According to r2SCAN, Al2Ti2V (Amm2) has an energy above hull of 84 meV/atom, a cohesive energy of 4.54 eV/atom, a states at Fermi level of 0.54 per eV per atom, an unenhanced Sommerfeld coefficient of 6.35 mJ/(mol K²) and a density of 4.27 g/cm³.

According to r2SCAN, Mo4Ta (I4/mmm) has an energy above hull of 0.0 meV/atom, a cohesive energy of 6.21 eV/atom, a states at Fermi level of 0.37 per eV per atom, an unenhanced Sommerfeld coefficient of 4.40 mJ/(mol K²), a density of 11.67 g/cm³ and a formation energy with spin-orbit coupling of -0.118 eV/atom.

At the r2SCAN, harmonic, at constant volume level, Ga7Pt8SbSn8 (F-43m) shows a harmonic heat capacity at 298 K by r2SCAN of 578 J/(mol K).

At the r2SCAN+rVV10 level, B1 MgTe shows an isochoric heat capacity (50 K) of 20.2 J/(mol K), an isochoric heat capacity (100 K) of 36.6 J/(mol K), an isochoric heat capacity (200 K) of 45.8 J/(mol K), an isochoric heat capacity (298 K) of 48.0 J/(mol K), an isochoric heat capacity (600 K) of 49.4 J/(mol K) and an isochoric heat capacity (1000 K) of 49.8 J/(mol K).